rhombohedral Al₆BrFNa₄O₂₄Si₆Tl₄ in R3, #146 by r2SCAN -> unit-cell volume (hexagonal axes, 138 atoms) 2218 Å³
hexagonal AuDyGe in P6₃mc, #186 by r2SCAN -> unit-cell volume 124.2 Å³, number of atoms in the cell 6